Simulation summary

BaGa (#12)
functional: r2SCAN+SOC
unit cell volume (Z = 4): 314.1 Å³

AuZnAs (#215)
functional: MACE-MPA-0 (machine-learned potential)
unit cell volume (Z = 4): 242.2 Å³

Ca2ZnSb2 (#122)
functional: r2SCAN+rVV10
unit cell volume (20 atoms): 554.2 Å³

KCaCO3F (#187)
functional: MACE-MPA-0 (machine-learned potential)
unit cell volume (Z = 1): 104.6 Å³